DFT results

Calculations on n-type carriers in orthorhombic MgO6PdPt2 in No. 65 with HSE06 with spin–orbit coupling yield a peak thermoelectric power factor per relaxation time at 300 K of 11 ×10¹⁰ W/(m K² s), a peak thermoelectric power factor per relaxation time at 600 K of 33 ×10¹⁰ W/(m K² s) and a peak thermoelectric power factor per relaxation time at 900 K of 50 ×10¹⁰ W/(m K² s).

With HSE06 with spin–orbit coupling, we obtain for holes in TiS3 in P21/m a peak relaxation-time-normalized power factor at 300 K with S at least 100 μV K⁻¹ in absolute value of 7.5 ×10¹⁰ W/(m K² s) and a peak relaxation-time-normalized power factor at 600 K with S at least 100 μV K⁻¹ in absolute value of 17 ×10¹⁰ W/(m K² s).